First-principles data

| formula | symmetry | case | theory | result | experimental value |
|---|---|---|---|---|---|
| alpha-Cr2O3 | - | transition: Néel | r²SCAN+U+rVV10 fit to orders, mean field | Néel temperature in the mean-field approximation from a fit to the energies of magnetic configurations 307 K | - |
| MnO | No. 119 | transition: Néel | r²SCAN+U fit to orders | Néel temperature in the mean-field approximation from a fit to the energies of magnetic configurations 419 K; θ_CW (fit to energies of magnetic configurations) -1128 K; magnon bandwidth W from a fit to the energies of magnetic configurations 79 meV; magnon velocity from energy mapping 27.3 km s⁻¹ | MnO (fcc, Fm-3m): Curie-Weiss temperature = -610 K |